Simulation summary

Q: What does vdW-DF-cx give for Mn3B4 in Immm?
A: The formation energy per atom is -0.4 eV/atom.
As measured, Mn3B4 (Immm) has a formation enthalpy of -0.35 eV/atom (orthorhombic, 298 K).

Task: estimate the r²SCAN+rVV10 result for Cs3Eu2Cl7 (cesium europium chloride) in I4/mmm.
Answer: magnetisation μ_0M 0.37 T

Q: What does r²SCAN shifted to the HSE06 gap give for Li3Mg2SbO6 in C2/m?
A: The refractive index at 589 nm normal to the ab plane is 1.75, the b-axis refractive index at 589 nm is 1.77 and the refractive index along the a axis at 589 nm is 1.78.

Q: What does DFT (PBEsol) give for Ru3CuCo3 intermetallic in R3m?
A: The volume is 12 Å3/atom.

Q: What does r2SCAN meta-GGA give for PbFCl-type lanthanum sulfofluoride (600 K)?
A: The cubic anharmonic force as a percentage of the harmonic force at classical thermal displacements is 21, the percentage share of four-phonon interactions in the scattering of heat-conducting phonons is 9 and the 100 × κ_C/(κ_P + κ_C) is 10.

Task: estimate the r2SCAN meta-GGA result for antimony-121 Mössbauer spectra of Pt7SnSb2 (platinum tin antimonide) in I4/mmm.
Answer: antimony isomer shift referenced to InSb 2.62 mm/s, nuclear quadrupole coupling constant of antimony 1.99 mm/s, EFG V_zz (Sb) -4.53 ×10²¹ V/m² and electric field gradient asymmetry η at the antimony nucleus 0.00

Task: estimate the r2SCAN meta-GGA result for Tl3Mg2SnF9 in P-3m1.
Answer: calculated band gap E_g 3.5 eV

Task: estimate the r2SCAN meta-GGA result for Y2Fe2In in Cmmm (remark: metallic, and in good metals electrons carry most of the heat).
Answer: Pugh ratio (K/G) 1.84, longitudinal sound velocity v_L 4.38 km/s, transverse elastic wave velocity v_t 2.46 km/s, average sound velocity 2.73 km/s, Debye characteristic temperature 292 K and κ_L,min 0.67 W/(m·K)

Task: estimate the HSE06 hybrid DFT result for CsYCr2O8 (cesium yttrium chromium oxide) in P-3m1.
Answer: calculated E_g (direct) 4.00 eV and calculated band gap including spin-orbit coupling 3.99 eV

Task: estimate the r2SCAN meta-GGA result for Sc6InAlN8 (scandium indium aluminum nitride) in R3m.
Answer: volume 11 Å3/atom

Task: estimate the r²SCAN+rVV10 result for Cs2CuPuBr6 (cesium copper plutonium bromide) in C2/m.
Answer: formation energy relative to the convex hull 21 meV per atom, E_coh per atom 3.52 eV/atom, D_calc 5.12 g/cm³ and formation energy per atom including spin-orbit coupling -1.680 eV/atom

Task: estimate the r2SCAN meta-GGA result for NbGa3 deposited on zinc oxide (0001).
Answer: interface energy E_int -0.80 J/m^2